Computed values

## ZrTiN2 in I41/amd
r²SCAN results
net moment: 0.00 μB per formula unit

## Ca8TaMo15O32 in C2
r²SCAN+U results
net magnetic moment: 1.00 μB/formula unit

## Fe2CoPt in P4mm
PBE results
remark: another spin order may be lower
magnetic moment: 7.63 μB/formula unit

## Gd2Ni12P7 in P-6
PBE+U results
net magnetic moment per formula unit: 0.02 μB

## VBrCl in Cm
r²SCAN+D3(BJ) results
net moment per formula unit: 0.00 μB

## KEu(CO3)2 in C2/c
r²SCAN results
net magnetic moment per formula unit: 6.0 μB

## Fe2PdCo in P3m1
PBEsol results
remark: another spin order may be lower
magnetic moment: 7.17 μB/formula unit

## Rh2SiSb in P2_1/m
PBEsol results
magnetic moment: 0.00 μB/formula unit

## Ba3InN in P4/mbm
r²SCAN results
net moment per formula unit: 0.00 μB

## Ti6HgIn in Pm-3
r²SCAN results
total magnetic moment per formula unit: 0.00 μB

## CsCuSnSe3 in Cmcm
r²SCAN+rVV10 results
total magnetic moment per formula unit: 0.00 μB

## CuZnGa4S8 in P1
r²SCAN results
remark: the magnetic order is undecided
magnetic moment: 0.00 μB/formula unit

## SmMnO3 in Pnma
r²SCAN results
remark: 4f moments left out
magnetic moment per formula unit: 0.00 μB

## zirconium magnesium molybdate in Pna2_1
HSE06 results
total magnetic moment: 0.00 μB per formula unit

## TbNi(SO4)(OH)3 in Pnma
r²SCAN+U results
remark: 4f moments left out
magnetic moment: 0.00 μB/formula unit

## Cu2NiO4 in C2/c
r²SCAN+U results
magnetic moment: 0.00 μB per formula unit

## Li2Pd3Sn2 in R3m
r²SCAN+rVV10 results
magnetic moment: 0.00 μB per formula unit

## Ni2SnO4 in Cmmm
r²SCAN+U results
magnetic moment per formula unit: 0.00 μB

## Ba2SrSn6 in P-31m
r²SCAN results
total magnetic moment: 0.00 μB per formula unit

## CoNi2Ir in P4/mmm
vdW-DF2 results
remark: another spin order may be lower
magnetic moment per formula unit: 3.68 μB

## CuNi2O3 in I4/mmm
PBE results
remark: other calculations of this phase find no net moment
total magnetic moment: 3.29 μB per formula unit

## MoFeNi2 in I4/mmm
r²SCAN results
net moment: 1.74 μB/formula unit

## AgCuInGaTe4 in I-4
r²SCAN results
magnetic moment per formula unit: 0.00 μB

## NpOsIr in Imma
PBE results
net moment: 3.2 μB per formula unit